DFT results

r²SCAN+rVV10 run on Y4O4NI in P-3m1 finished: unit-cell volume (10 atoms) = 167.1 Å³
PBE0 run on manganese tantalum oxide Mn3Ta2O8 in I41/a finished: unit-cell volume = 1247 Å³, number of formula units Z = 8
MACE-MPA-0 (machine-learned potential) run on iron cobalt antimonide Fe4CoSb4 in I4/m finished: unit-cell volume = 326.0 Å³, number of atoms in the cell = 18
PW91+U run on LaTiO2Se in P4/mmm finished: unit-cell volume = 84.44 Å³, number of atoms in the cell = 5
DFT-r2SCAN run on RhF6 (rhodium hexafluoride) in Im-3m finished: unit-cell volume (Z = 2) = 259.1 Å³, volume per atom = 18.51 Å³
DFT-PBE run on HgAs2O6 in P-31m finished: unit-cell volume = 108.2 Å³, number of formula units Z = 1
DFT-r2SCAN run on zirconium gallium phosphide Zr6GaP2 in P-62m finished: unit-cell volume (9 atoms) = 174.3 Å³, volume per atom = 19.37 Å³
DFT-PBEsol run on TaNbAsP in Imm2 finished: unit-cell volume = 130.5 Å³, number of formula units Z = 2, volume per atom = 16.31 Å³
DFT-HSE06 run on K2TeBr4I2 in C2/m finished: unit-cell volume (18 atoms) = 708.3 Å³
MS2 run on RhSi in P21/c finished: unit-cell volume (Z = 4) = 103.8 Å³
DFT-r2SCAN run on Y6CO5 in C2/m finished: unit-cell volume = 342.0 Å³, number of formula units Z = 2
DFT-PBEsol run on B1 indium nitride finished: unit-cell volume (8 atoms) = 99.98 Å³
DFT-r2SCAN run on zirconium titanium oxide Zr3TiO8 in Pmm2 finished: unit-cell volume = 132.1 Å³, number of formula units Z = 1
r²SCAN+rVV10 run on RbKCd2P2 in P-3m1 finished: unit-cell volume = 169.3 Å³, number of formula units Z = 1
DFT-r2SCAN run on Au4AlSn5 intermetallic in C2/m finished: unit-cell volume (Z = 2) = 482.8 Å³
DFT-PBEsol run on MgAgAuGeS4 in I-4 finished: unit-cell volume (Z = 2) = 346.3 Å³, volume per atom = 21.64 Å³